compound  space group  system  theory  remark  formation energy with the Fermi level at midgap [eV]
ordered In₀.₇₅Al₀.₂₅As  P-43m, no. 215  Sn_In center, in the growth environment that most promotes this defect  r2SCAN+rVV10 with HSE06 band edges  further charges may be stable  -0.11